Calculated properties

| compound | case | theory | remark | result |
|---|---|---|---|---|
| non-crystalline O₀.₆Sr₀.₂Ti₀.₂ | In-for-Ti substitution (In_Ti), mean over sites, Fermi level at the valence band's top, against tetragonal In and ω-Ti | r2SCAN | the same calculation in HSE06 failed its lab check; a learned potential made the glass | formation energy (charge 0) 7.33 eV; formation energy (charge -1) 7.61 eV; formation energy (charge -2) 11.24 eV; formation energy (charge -3) 14.23 eV |
| amorphous Al2O3 | Sb on Al's site, mean over sites, Fermi level at the valence band's top, against rhombohedral Sb and fcc Al | r2SCAN | the same calculation in HSE06 failed its lab check; a learned potential made the glass | formation energy (charge +2) 3.35 eV; formation energy (charge +1) 4.92 eV; formation energy (charge 0) 5.83 eV; formation energy (charge -1) 9.88 eV |